Calculated properties

| crystal | symmetry | theory | result |
|---|---|---|---|
| yttrium bismuth arsenide (Y3Bi2As) | P-3m1 | r²SCAN+rVV10 | distance between the nearest yttrium and arsenic atoms 2.95 angstrom; distance between the nearest yttrium and bismuth atoms 3.11 angstrom |
| Mg7CaSi8O24 | P1 | DFT (r2SCAN) | distance between the nearest silicon and oxygen atoms 1.58 angstrom; distance between the nearest magnesium and oxygen atoms 2.01 angstrom; distance between the nearest calcium and oxygen atoms 2.22 angstrom |
| NbCs2I4F2 | I4/mmm | r²SCAN+rVV10 | distance between the nearest niobium and fluorine atoms 1.89 angstrom; distance between the nearest niobium and iodine atoms 2.86 angstrom; distance between the nearest cesium and iodine atoms 3.88 angstrom |
| Nb2Ir2In | P4/mbm | DFT (r2SCAN) | distance between the nearest niobium and iridium atoms 2.70 angstrom; smallest indium–indium separation d_min 2.94 angstrom |
| potassium manganese telluride (K2Mn3Te4) | Ibam | r²SCAN+rVV10 | distance between the nearest manganese and tellurium atoms 2.71 angstrom; distance between the nearest potassium and tellurium atoms 3.67 angstrom |
| palladium platinum antimonide (Pd9Pt2Sb) | P4/mmm | DFT (r2SCAN) | distance between the nearest palladium and platinum atoms 2.74 angstrom; smallest palladium–palladium separation d_min 2.77 angstrom; distance between the nearest palladium and antimony atoms 2.80 angstrom |
| C15H13AgN8O3 | P-1 | r²SCAN+rVV10 | distance between the nearest carbon and hydrogen atoms 1.08 angstrom; distance between the nearest carbon and nitrogen atoms 1.15 angstrom; distance between the nearest oxygen and nitrogen atoms 1.25 angstrom; smallest nitrogen–nitrogen separation d_min 1.30 angstrom; distance between the nearest silver and nitrogen atoms 2.22 angstrom |
| YMg4Ni2 | P42/mnm | DFT (r2SCAN) | distance between the nearest magnesium and nickel atoms 2.63 angstrom; distance between the nearest yttrium and nickel atoms 2.82 angstrom |